Simulation summary

monoclinic Co-In-Sn compound CoInSn4 (C2/c, no. 15); r2SCAN; calculated electronic band gap E_g with SOC included 0.00 eV
orthorhombic palladium iridium sulfide (Pd2IrS2) (Ibam, no. 72); HSE06; calculated electronic band gap E_g with SOC included 0.00 eV
monoclinic potassium niobium palladium telluride (KNbPdTe3) (P21/m, no. 11); HSE06; calculated electronic band gap E_g with SOC included 0.00 eV
hexagonal Hf-Ir-In compound HfIrIn (P-62m, no. 189); r2SCAN; calculated electronic band gap E_g with SOC included 0.00 eV
Hf4RhGa3 (Pmm2); r2SCAN; calculated electronic band gap E_g with SOC included 0.00 eV
LaY0.5In0.5O3 (Pnma, no. 62), disordered solid solution; HSE06; calculated electronic band gap E_g with SOC included 5.25 eV
Ca0.5Sr0.5SiO3 (P-1, no. 2), disordered solid solution; HSE06; calculated electronic band gap E_g with SOC included 6.33 eV; calculated band-gap bowing 0.26 eV
monoclinic Ba-Cu-Sn compound BaCuSn (C2/m, no. 12); r2SCAN; calculated electronic band gap E_g with SOC included 0.00 eV
TaPd2Cu (Pmmn); r2SCAN; calculated electronic band gap E_g with SOC included 0.00 eV
IrSbS0.75Te0.25 (P213, no. 198), disordered solid solution; HSE06; calculated electronic band gap E_g with SOC included 1.83 eV; calculated smallest direct band-gap energy E_g,dir 2.15 eV; calculated band-gap bowing 0.78 eV; bowing parameter with spin-orbit coupling 0.60 eV
tetragonal Fe-Pd-Pt compound Fe4Pd5Pt (P4/mmm, no. 123); r2SCAN; calculated electronic band gap E_g with SOC included 0.00 eV
HfS0.481Se1.519 (P-3m1, no. 164), disordered solid solution; HSE06; calculated electronic band gap E_g with SOC included 1.16 eV; calculated minimum of E_c(k) − E_v(k) over the k-points evaluated 2.35 eV; calculated band-gap bowing 0.12 eV; bowing parameter with spin-orbit coupling 0.19 eV
orthorhombic Li-Ba-Bi compound Li4Ba3Bi4 (Immm, no. 71); r²SCAN+rVV10; calculated electronic band gap E_g with SOC included 0.00 eV
tetragonal YSnOS2 (P4/nmm, no. 129); r²SCAN+rVV10; calculated electronic band gap E_g with SOC included 0.00 eV
monoclinic barium copper gold nitride (Ba2CuAuN) (P21/m, no. 11); r²SCAN+rVV10; calculated electronic band gap E_g with SOC included 0.00 eV
Zn0.375Mg0.625TiO3 (R-3, no. 148), disordered solid solution; HSE06; calculated electronic band gap E_g with SOC included 4.95 eV; calculated smallest direct band-gap energy E_g,dir 5.03 eV; calculated band-gap bowing 0.77 eV